Computed values

According to DFT-HSE06, rutile GeO2 in P42/mnm (+2.25% shear strain between [001] and [110]) has an energy relative to the unstrained cell of 2.326 meV/atom and a shear stress of 3.560 GPa.